[r²SCAN+rVV10 with HSE06 band edges] orthorhombic BiNbO₄ (100)/tetragonal SnO₂ (101) junction, lattice match 2: valence offset (film less substrate) = 0.899 eV, conduction offset (film less substrate) = 2.19 eV
[DFT-HSE06] Ra₂PbF₆ (No. 71): calculated band gap = 6.21 eV
[DFT-PBEsol] CaFeMnP₂ (No. 119) (remark: without LO-TO splitting): top optical phonon = 436 cm-1
[r²SCAN+U] Mg₅Ni₃O₈ (No. 166), temp. 600 K: lattice thermal conductivity = 11 W/(m K), isotopically pure lattice thermal conductivity = 11 W/(m K), lattice thermal conductivity in 100 nm grains = 7.7 W/(m K), lattice thermal diffusivity = 2.6 mm²/s, isochoric heat capacity = 4.18 MJ/(m³ K), heat capacity weighted anharmonic linewidth percent of frequency = 2.5
[DFT-HSE06] ferroelectric orthorhombic HfO₂, interstitial C (remark: further charges may be stable): transition level above valence band (0/-2) = 3.75 eV, transition level below conduction band (0/-2) = 2.33 eV
[r²SCAN+U] K₂CdNiF₆ (No. 225): electrons per atom (filled shells, K 3p) = 6.0, band centre from the valence band top (filled shells, K 3p) = -11.46 eV, electrons per atom (filled shells, Cd 4d) = 9.9, band centre from the valence band top (filled shells, Cd 4d) = -5.95 eV, electrons per atom (filled shells, Ni 3d) = 8.1, band centre from the valence band top (filled shells, Ni 3d) = -1.75 eV
[DFT-r2SCAN] Pt12AgSn3 (P4/mmm): field gradient Vzz (Ag) = 0.55 ×10²¹ V/m², field gradient's asymmetry (Ag) = 0.00
[DFT-r2SCAN] Ra₂CaC₆O₆N₆ (No. 148): volume = 12.8 Å³/atom
[r²SCAN+U] K₃PuV₂O₈ (No. 12): other spins edge below the valence band top = 2.60 eV, other spins edge above the conduction band bottom = 0.21 eV
[r²SCAN+rVV10] K₂CeI₂Cl₄ (No. 12): energy above hull = 93 meV/atom, cohesive energy = 3.64 eV/atom, density = 3.27 g/cm³, formation energy with spin-orbit coupling = -2.042 eV/atom
[DFT-r2SCAN] Ba₂PdPt₃Sb₄ (No. 115), Sb-121 Mossbauer data: mean isomer shift against InSb = 0.33 mm/s
[DFT-HSE06] β-Si₃N₄, interstitial H: net spin moment (charge +1) = 0 μB, net spin moment (charge -1) = 0 μB
[r²SCAN+rVV10] ZnMnTeSe (No. 160), temp. 300 K: frequency below which heat is carried in 100 nm grains (50%) = 50 cm-1, frequency below which heat is carried in 100 nm grains (90%) = 103 cm-1
[DFT-r2SCAN] Sc₆Sn₅ (No. 72): states at the Fermi level per eV per atom of its element (Sc 3d) = 0.86, states at the Fermi level per eV per atom of its element (Sn 5s) = 0.018, states at the Fermi level per eV per atom of its element (Sn 5p) = 0.32
[r²SCAN+U] Fr2PuF6 (P-3m1): energy above hull = 0.0 meV/atom, density = 6.78 g/cm³
[DFT-HSE06] Fr₂LiGdAt₆ (No. 225): calculated band gap = 3.36 eV
[r²SCAN+rVV10] LiBaYTe₃ (No. 63): hole mass (along c) = 0.31 m_e, hole mass (along a) = 0.83 m_e, hole mass (along b) = 0.97 m_e
[DFT-r2SCAN] BaGaH5 (P21): quadrupole coupling size (Ga) = 16.9 MHz, highest NQR line (Ga) = 8.44 MHz
[DFT-r2SCAN] SmTiGe (P4/nmm): shear modulus = 53 GPa, Young's modulus = 131 GPa
[r²SCAN+rVV10] KGdS2 (R-3m): hole mass (in the ab plane) = 0.70 m_e, hole mass (along c) = 3.8 m_e
[r²SCAN+rVV10 with HSE06 band edges] cubic HfO₂ (110)/monoclinic NiWO₄ (120) junction: valence offset (film less substrate) = 0.55 eV, conduction offset (film less substrate) = 2.09 eV
[DFT-HSE06] (100)-oriented orthorhombic perovskite LaTmO₃ surface, terminated by 2 O over LaO, from the bulk band edges (remark: 4f levels left out): surface ionization energy = 6.56 eV
[DFT-r2SCAN] Sc₄GeC₂S (No. 187): bulk modulus = 119 GPa
[DFT-r2SCAN] Ba₂Mg₆Al₃ (No. 189): plasma frequency = 3.15 eV, rms Fermi velocity = 4.12 ×10⁵ m/s, resistivity times mean free path = 21.7 ×10⁻¹⁶ Ω m², lowest plasma frequency = 2.28 eV, highest plasma frequency = 4.41 eV, resistivity times mean free path along best axis = 11.5 ×10⁻¹⁶ Ω m²